Simulation summary

[r²SCAN + SOC] Hg₂MgSSe₂ [Cmc2₁] (remark: The undoped crystal's own electrons and holes change the coefficient by 10 μV/K or more up to 10¹⁸ per cm³ at 900 K, and the second set's often at heavier doping and lower temperature too. Those values hang on the gap, and on giving electrons and holes the same relaxation time. r2SCAN usually makes a gap too narrow. HSE06 gives these bands a gap of 1.21 eV): undoped electrical conductivity over relaxation time at 600 K = 0.0025 ×10¹⁸ per Ω m s, undoped electrical conductivity over relaxation time at 900 K = 0.056 ×10¹⁸ per Ω m s
[HSE06 + SOC] rubidium selenide Rb₂Se₂ [P6̄2m]: intrinsic σ/τ along the a axis at 900 K = 3.8e-05 ×10¹⁸ per Ω m s, c-axis electrical conductivity per relaxation time σ/τ of the undoped material at 900 K = 0.00087 ×10¹⁸ per Ω m s